DFT results

Task: estimate the r2SCAN+rVV10 result for glassy In0.75Si0.19Sn0.06O1.625 (remark: a learned potential made the glass).
Answer: electronic dielectric constant 4.02 and static dielectric constant 14.1

Task: estimate the r2SCAN+rVV10 result for glassy Al0.54Hf0.41Ta0.05O1.755 (remark: a learned potential made the glass).
Answer: electronic dielectric constant 3.62 and static dielectric constant 14.5